First-principles data

With r²SCAN+rVV10, we obtain for a film of trigonal Ge2As2Te5(0001) on hexagonal SrCuAs(11-20), fit 2 a work of separation (WoS) of 0.762 J m-2, a minimum interfacial distance of 2.60 Å and an interfacial dipole of 1.33 eV.

Calculations on F-43m BP(110) on Pnma YScO3(100) with r²SCAN+rVV10 yield a work of separation (WoS) of 1.67 J m-2, a minimum interfacial distance of 1.47 Å and an interfacial dipole of 2.22 eV.

Calculations on a film of cubic RbCaF3(100) on tetragonal MnF2(100) with r²SCAN+rVV10 yield a work of separation (WoS) of 0.717 J m-2, a minimum interfacial distance of 2.05 Å and an interfacial dipole of -3.18 eV.

Calculations on a film of pyrochlore Bi2Ir2O7(100) on tetragonal TiAlN2(001) [rock salt (100)] with r²SCAN+rVV10 yield a work of separation (WoS) of 3.09 J m-2, a minimum interfacial distance of 1.71 Å and a work function of Bi2Ir2O7 minus that of TiAlN2 of 3.09 eV.

Calculations on a film of tetragonal CoPt(001) on tetragonal ZrS(001) with r²SCAN+rVV10 yield a work of separation (WoS) of 2.66 J m-2, a minimum interfacial distance of 2.76 Å and a work function of CoPt minus that of ZrS of 1.93 eV.

Calculations on P63/mmc WS2(0001) on P3121 GeO2(10-10) with r²SCAN+rVV10 yield a work of separation (WoS) of 0.265 J m-2.

With r²SCAN+rVV10, we obtain for a film of bcc Na(111) on hexagonal AlB2(0001), fit 2 a work of separation (WoS) of 1.92 J m-2, a minimum interfacial distance of 2.70 Å and a work function of Na minus that of AlB2 of -3.42 eV.

Calculations on a film of rhombohedral Bi(0001) on hexagonal MoSe2(0001) with r²SCAN+rVV10 (remark: this method failed a lab check: work of separation) yield a work of separation (WoS) of 0.30 J m-2.